Calculated properties

Ti2MnPt [P4/mmm]
functional: DFT (r2SCAN)
electrons per atom (filled shells, Ti 3d): 2.9
band centre from the Fermi level (filled shells, Ti 3d): -2.12 eV
electrons per atom (filled shells, Mn 3d): 5.8
band centre from the Fermi level (filled shells, Mn 3d): -2.22 eV
electrons per atom (filled shells, Pt 5d): 8.9
band centre from the Fermi level (filled shells, Pt 5d): -4.53 eV

tetragonal Sr<sub>2</sub>Rh<sub>4</sub>Bi<sub>3</sub>Sb [P-4m2, No. 115]
functional: DFT (r2SCAN)
electrons per atom (filled shells, Rh 4d): 8.6
band centre from the Fermi level (filled shells, Rh 4d): -2.32 eV
electrons per atom (filled shells, Bi 6s): 1.7
band centre from the Fermi level (filled shells, Bi 6s): -11.57 eV
electrons per atom (filled shells, Bi 6p): 3.5
band centre from the Fermi level (filled shells, Bi 6p): -3.47 eV

orthorhombic BaRh<sub>2</sub>Ga<sub>3</sub> [Cmcm, No. 63]
functional: DFT (r2SCAN)
electrons per atom (filled shells, Ba 5p): 5.9
band centre from the Fermi level (filled shells, Ba 5p): -13.69 eV
electrons per atom (filled shells, Rh 4d): 8.4
band centre from the Fermi level (filled shells, Rh 4d): -2.55 eV
electrons per atom (filled shells, Ga 4s): 1.2
band centre from the Fermi level (filled shells, Ga 4s): -6.79 eV

monoclinic C<sub>10</sub>H<sub>11</sub>NO<sub>8</sub>Zn [P2<sub>1</sub>, No. 4]
functional: r2SCAN+rVV10
electrons per atom (filled shells, C 2p): 2.5
band centre from the valence band top (filled shells, C 2p): -5.34 eV
electrons per atom (filled shells, O 2p): 4.8
band centre from the valence band top (filled shells, O 2p): -4.10 eV

tetragonal Sr<sub>2</sub>Pd<sub>3</sub>InGa<sub>4</sub> [P-4m2, No. 115]
functional: DFT (r2SCAN)
electrons per atom (filled shells, Ga 4s): 1.3
band centre from the Fermi level (filled shells, Ga 4s): -6.31 eV
electrons per atom (filled shells, Ga 4p): 2.3
band centre from the Fermi level (filled shells, Ga 4p): -2.61 eV

Ta3NiAl2N [Fd-3m]
functional: DFT (r2SCAN)
electrons per atom (filled shells, N 2p): 4.0
band centre from the Fermi level (filled shells, N 2p): -6.60 eV

monoclinic SrGe(PO<sub>4</sub>)<sub>2</sub> [C2/c, No. 15]
functional: DFT (r2SCAN)
electrons per atom (filled shells, Ge 4s): 0.6
band centre from the valence band top (filled shells, Ge 4s): -9.64 eV
electrons per atom (filled shells, Ge 4p): 1.0
band centre from the valence band top (filled shells, Ge 4p): -6.60 eV
electrons per atom (filled shells, P 3p): 1.1
band centre from the valence band top (filled shells, P 3p): -5.14 eV

Rb2LiCoH6 [P-3m1]
functional: DFT (r2SCAN)
electrons per atom (filled shells, Rb 4p): 6.0
band centre from the valence band top (filled shells, Rb 4p): -10.81 eV
electrons per atom (filled shells, Co 3d): 8.0
band centre from the valence band top (filled shells, Co 3d): -0.65 eV
electrons per atom (filled shells, H 1s): 1.4
band centre from the valence band top (filled shells, H 1s): -2.51 eV

monoclinic La<sub>2</sub>Co<sub>2</sub>P<sub>2</sub>N [C2/m, No. 12]
functional: DFT (r2SCAN)
electrons per atom (filled shells, P 3p): 3.7
band centre from the Fermi level (filled shells, P 3p): -3.86 eV
electrons per atom (filled shells, N 2p): 4.0
band centre from the Fermi level (filled shells, N 2p): -4.22 eV

monoclinic C<sub>10</sub>H<sub>10</sub>Cl<sub>2</sub>N<sub>6</sub>O<sub>2</sub>Zn [P2<sub>1</sub>/m, No. 11]
functional: r2SCAN+rVV10
electrons per atom (filled shells, N 2p): 3.7
band centre from the valence band top (filled shells, N 2p): -4.55 eV
electrons per atom (filled shells, H 1s): 0.6
band centre from the valence band top (filled shells, H 1s): -6.36 eV
electrons per atom (filled shells, Cl 3p): 5.7
band centre from the valence band top (filled shells, Cl 3p): -0.74 eV

triclinic IBr<sub>4</sub> [P1, No. 1]
functional: r2SCAN+rVV10
electrons per atom (filled shells, I 5p): 4.5
band centre from the valence band top (filled shells, I 5p): -2.82 eV
electrons per atom (filled shells, Br 4p): 5.1
band centre from the valence band top (filled shells, Br 4p): -2.01 eV

SrPd4SbAs2 [P4/mmm]
functional: DFT (r2SCAN)
electrons per atom (filled shells, Pd 4d): 9.4
band centre from the Fermi level (filled shells, Pd 4d): -3.23 eV
electrons per atom (filled shells, Sb 5s): 1.6
band centre from the Fermi level (filled shells, Sb 5s): -10.22 eV
electrons per atom (filled shells, Sb 5p): 3.3
band centre from the Fermi level (filled shells, Sb 5p): -4.25 eV

LaAu2Sn2 [P4/nmm]
functional: DFT (r2SCAN)
electrons per atom (filled shells, Sn 5s): 1.5
band centre from the Fermi level (filled shells, Sn 5s): -7.68 eV
electrons per atom (filled shells, Sn 5p): 2.9
band centre from the Fermi level (filled shells, Sn 5p): -3.34 eV

tetragonal La<sub>2</sub>RhPt<sub>3</sub>Ge<sub>4</sub> [P-4m2, No. 115]
functional: DFT (r2SCAN)
electrons per atom (filled shells, La 5d): 2.1
band centre from the Fermi level (filled shells, La 5d): -2.87 eV
electrons per atom (filled shells, La 4f): 0.2
band centre from the Fermi level (filled shells, La 4f): -2.22 eV
electrons per atom (filled shells, Rh 4d): 8.4
band centre from the Fermi level (filled shells, Rh 4d): -2.72 eV

monoclinic Cs<sub>3</sub>U<sub>2</sub>O<sub>6</sub>(PO<sub>4</sub>) [C2/c, No. 15]
functional: DFT (r2SCAN)
electrons per atom (filled shells, Cs 5p): 5.9
band centre from the valence band top (filled shells, Cs 5p): -6.72 eV
electrons per atom (filled shells, U 6d): 1.7
band centre from the valence band top (filled shells, U 6d): -3.12 eV
electrons per atom (filled shells, U 5f): 2.5
band centre from the valence band top (filled shells, U 5f): -1.61 eV

triclinic C<sub>12</sub>H<sub>10</sub>Cl<sub>2</sub>CsN<sub>2</sub>O<sub>4</sub> [P-1, No. 2]
functional: r2SCAN+rVV10
electrons per atom (filled shells, N 2p): 3.5
band centre from the valence band top (filled shells, N 2p): -4.03 eV
electrons per atom (filled shells, H 1s): 0.6
band centre from the valence band top (filled shells, H 1s): -5.50 eV
electrons per atom (filled shells, Cl 3p): 5.0
band centre from the valence band top (filled shells, Cl 3p): -4.06 eV

tetragonal Th<sub>2</sub>Ni<sub>4</sub>ZnSi<sub>3</sub> [P-4m2, No. 115]
functional: DFT (r2SCAN)
electrons per atom (filled shells, Th 6d): 3.1
band centre from the Fermi level (filled shells, Th 6d): -2.89 eV
electrons per atom (filled shells, Th 5f): 0.6
band centre from the Fermi level (filled shells, Th 5f): -1.94 eV
electrons per atom (filled shells, Ni 3d): 8.9
band centre from the Fermi level (filled shells, Ni 3d): -2.20 eV

Ni2Fe3W(PO4)6 [R3]
functional: r2SCAN+U
electrons per atom (filled shells, P 3p): 1.0
band centre from the valence band top (filled shells, P 3p): -6.17 eV
electrons per atom (filled shells, O 2p): 5.1
band centre from the valence band top (filled shells, O 2p): -3.99 eV

cubic NiInSn [F-43m, No. 216]
functional: DFT (r2SCAN)
electrons per atom (filled shells, Ni 3d): 8.9
band centre from the Fermi level (filled shells, Ni 3d): -1.98 eV
electrons per atom (filled shells, In 5s): 1.2
band centre from the Fermi level (filled shells, In 5s): -6.02 eV
electrons per atom (filled shells, In 5p): 2.1
band centre from the Fermi level (filled shells, In 5p): -3.95 eV

fairfieldite (Ca<sub>2</sub>Mn(PO<sub>4</sub>)<sub>2</sub>·2H<sub>2</sub>O)
functional: r2SCAN+U
electrons per atom (filled shells, O 2p): 5.1
band centre from the valence band top (filled shells, O 2p): -3.82 eV

monoclinic RbLiYCl<sub>5</sub> [C2/c, No. 15]
functional: r2SCAN+rVV10
electrons per atom (filled shells, Rb 4p): 6.0
band centre from the valence band top (filled shells, Rb 4p): -8.07 eV
electrons per atom (filled shells, Y 4d): 1.6
electrons per atom (filled shells, Cl 3p): 5.6
band centre from the valence band top (filled shells, Cl 3p): -0.99 eV

monoclinic Hf<sub>2</sub>ZrNiPd<sub>3</sub>As<sub>4</sub> [Pm, No. 6]
functional: DFT (r2SCAN)
electrons per atom (filled shells, Hf 5d): 3.0
band centre from the Fermi level (filled shells, Hf 5d): -3.32 eV
electrons per atom (filled shells, Zr 4d): 3.1
band centre from the Fermi level (filled shells, Zr 4d): -3.03 eV
electrons per atom (filled shells, Ni 3d): 8.9
band centre from the Fermi level (filled shells, Ni 3d): -2.18 eV

hexagonal CaY<sub>2</sub>Au<sub>6</sub> [P6/mmm, No. 191]
functional: DFT (r2SCAN)
electrons per atom (filled shells, Y 4d): 2.1
band centre from the Fermi level (filled shells, Y 4d): -2.79 eV
electrons per atom (filled shells, Au 5d): 9.7
band centre from the Fermi level (filled shells, Au 5d): -4.65 eV

hexagonal Cu<sub>6</sub>GeWS<sub>8</sub> [P6<sub>3</sub>mc, No. 186]
functional: DFT (r2SCAN)
electrons per atom (filled shells, S 3p): 4.7
band centre from the valence band top (filled shells, S 3p): -4.13 eV

tetragonal Zn<sub>2</sub>Ga<sub>2</sub>Sn [I4/mmm, No. 139]
functional: DFT (r2SCAN)
electrons per atom (filled shells, Zn 3d): 9.9
band centre from the Fermi level (filled shells, Zn 3d): -7.83 eV
electrons per atom (filled shells, Ga 4s): 1.4
band centre from the Fermi level (filled shells, Ga 4s): -6.02 eV
electrons per atom (filled shells, Ga 4p): 2.4
band centre from the Fermi level (filled shells, Ga 4p): -4.07 eV

triclinic Rb<sub>2</sub>WAs<sub>2</sub>O<sub>9</sub> [P-1, No. 2]
functional: DFT (r2SCAN)
electrons per atom (filled shells, As 4p): 1.2
band centre from the valence band top (filled shells, As 4p): -4.42 eV
electrons per atom (filled shells, O 2p): 4.9
band centre from the valence band top (filled shells, O 2p): -2.05 eV

monoclinic BiCrO<sub>3</sub>
functional: r2SCAN+U
electrons per atom (filled shells, Bi 6s): 1.8
band centre from the valence band top (filled shells, Bi 6s): -8.84 eV
electrons per atom (filled shells, Bi 6p): 1.3
band centre from the valence band top (filled shells, Bi 6p): -4.26 eV
electrons per atom (filled shells, Cr 3d): 4.1
band centre from the valence band top (filled shells, Cr 3d): -2.45 eV

rhombohedral CaBi<sub>2</sub>SnO<sub>6</sub> [R3, No. 146]
functional: DFT (r2SCAN)
electrons per atom (filled shells, Sn 5p): 0.9
band centre from the valence band top (filled shells, Sn 5p): -3.81 eV
electrons per atom (filled shells, O 2p): 5.1
band centre from the valence band top (filled shells, O 2p): -2.25 eV

tetragonal Ca<sub>2</sub>CuO<sub>2</sub>F<sub>2</sub> [I4/mmm, No. 139]
functional: r2SCAN+U
electrons per atom (filled shells, Cu 3d): 9.2
band centre from the valence band top (filled shells, Cu 3d): -4.04 eV
electrons per atom (filled shells, O 2p): 5.3
band centre from the valence band top (filled shells, O 2p): -2.65 eV
electrons per atom (filled shells, F 2p): 5.8
band centre from the valence band top (filled shells, F 2p): -4.68 eV

Rb2KVF6 [C2/m]
functional: r2SCAN+U
electrons per atom (filled shells, Rb 4p): 6.0
band centre from the valence band top (filled shells, Rb 4p): -10.49 eV
electrons per atom (filled shells, K 3p): 6.0
band centre from the valence band top (filled shells, K 3p): -12.64 eV
electrons per atom (filled shells, V 3d): 2.9
band centre from the valence band top (filled shells, V 3d): -2.38 eV

monoclinic PtSeO<sub>3</sub> [C2/m, No. 12]
functional: r2SCAN+rVV10
electrons per atom (filled shells, Pt 5d): 8.3
band centre from the valence band top (filled shells, Pt 5d): -2.14 eV
electrons per atom (filled shells, Se 4p): 2.1
band centre from the valence band top (filled shells, Se 4p): -6.62 eV
electrons per atom (filled shells, O 2p): 4.7
band centre from the valence band top (filled shells, O 2p): -5.23 eV

monoclinic RbNaZn<sub>3</sub>O<sub>4</sub> [Cm, No. 8]
functional: DFT (r2SCAN)
electrons per atom (filled shells, Rb 4p): 6.0
band centre from the valence band top (filled shells, Rb 4p): -10.13 eV
electrons per atom (filled shells, Zn 3d): 9.9
band centre from the valence band top (filled shells, Zn 3d): -4.90 eV
electrons per atom (filled shells, O 2p): 5.4
band centre from the valence band top (filled shells, O 2p): -2.32 eV